Calculated properties

formula & symmetry & method & remark & result \\
\hline
Cs₂SnBr₄I₂ & I4/mmm & r2SCAN+rVV10 & - & cell volume (Z = 2) 681.5 Å³ \\
Ba₂(SO₄)₂·H₂O & P3₁ & HSEsol & - & cell volume (Z = 3) 634.5 Å³ \\
FeRuSi & Cmcm & r2SCAN & - & cell volume (12 atoms) 149.4 Å³ \\
CoAl₅Te₃O₁₈ & Cmm2 & r2SCAN & - & cell volume 1038 Å³; number of atoms in the cell 108 \\
Ti₄AlSi₇ & I-4m2 & r2SCAN & - & cell volume 344.4 Å³; number of atoms in the cell 24; volume per atom 14.35 Å³ \\
SbAs₇S₁₂ & Pm & PET-MAD-S 1.6+D3(BJ) (machine-learned potential) & - & cell volume 452.4 Å³; number of atoms in the cell 20; volume per atom 22.62 Å³ \\
Ge3N4 & I-43d & PET-MAD-S 1.6 (machine-learned potential) & - & cell volume 314.6 Å³; number of atoms in the cell 28; volume per atom 11.24 Å³ \\
ZrMn2O6 & P-31m & r2SCAN+rVV10 & not the ground state & cell volume 92.51 Å³; number of atoms in the cell 9; volume per atom 10.28 Å³ \\
C₁₁H₁₄N₂O₇S & P2₁ & r2SCAN+rVV10 & - & cell volume (70 atoms) 625.1 Å³; volume per atom 8.930 Å³ \\
InGaAlSb3 & P3m1 & r2SCAN & - & cell volume (Z = 1) 186.7 Å³; volume per atom 31.11 Å³ \\
Ta₂NbSi₉C₁₂ & P31m & SevenNet-l3i5 (machine-learned potential) & - & cell volume 272.3 Å³; number of atoms in the cell 24 \\
Ti₂TcO₆ & Pbcn & r2SCAN & - & cell volume 376.9 Å³; number of formula units Z 4 \\